Calculated properties

| compound | symmetry | case | theory | remark | result |
|---|---|---|---|---|---|
| PbGe5C2 | Pmm2 | - | DFT-PBEsol | - | density of electronic states g(E) within roughly 0.4 eV on either side of the Fermi level 0.094 states/eV per atom; isotropic shear modulus μ (Hill approximation) 57.71 GPa; aggregate Young's modulus Y (VRH) 141.3 GPa; max. Γ phonon freq. (computed cell) 665.3 1/cm; Hill-averaged Poisson ratio 0.224; isotropic aggregate VP 4.947 km s⁻¹ |
| NiB (nickel monoboride) | C2/c | neutral B antisite on the Ni site (B_Ni), 32-atom cell | DFT-PBEsol | - | density of electronic states g(E) within roughly 0.4 eV on either side of the Fermi level 0.358 states/eV per atom |
| Mg2Au3Ag3 | Immm | Hg incorporated on the Au sublattice (Hg_Au) (14-fold site), 1 in 12 | DFT-PBEsol | - | density of electronic states g(E) within roughly 0.4 eV on either side of the Fermi level 0.289 states/eV per atom |
| SrMgAgZn | R3m | neutral Mg antisite on the Ag site (Mg_Ag), 32-atom cell | SG4 | - | density of electronic states g(E) within roughly 0.4 eV on either side of the Fermi level 0.569 states/eV per atom |
| PbTa7O9 | P4/mmm | - | HSEsol | - | density of electronic states g(E) within roughly 0.4 eV on either side of the Fermi level 0.149 states/eV per atom; isotropic shear modulus μ (Hill approximation) 138.3 GPa; aggregate Young's modulus Y (VRH) 351.1 GPa; c11 588.3 GPa; c12 117.6 GPa; c13 121.1 GPa |
| Co6TiSi4 | P-6m2 | at 2 GPa | DFT (LDA) | - | density of electronic states g(E) within roughly 0.4 eV on either side of the Fermi level 0.749 states/eV per atom |
| ScWO4 | I41/a | on the lattice of LuWO4 | DFT-PBEsol | doubtful: the average over energy may be far from the value at the Fermi level itself, and can even change the other way | density of electronic states g(E) within roughly 0.4 eV on either side of the Fermi level 0.524 states/eV per atom |
| MgCo4Ga3 | R-3m | Ge incorporated on the Ga sublattice (Ge_Ga) (8-fold site), 1 in 12 | DFT (LDA) | - | density of electronic states g(E) within roughly 0.4 eV on either side of the Fermi level 0.528 states/eV per atom |